Computed values

Sb4Te2Se [P-3m1], temperature: 300
functional: Boltzmann equation in r2SCAN+rVV10
mean relative phonon linewidth at 300 K (dispersion-corrected r2SCAN): 2.1 %
wave-like tunneling fraction of the lattice thermal conductivity at 300 K from the Boltzmann transport equation with r2SCAN: 3.45 %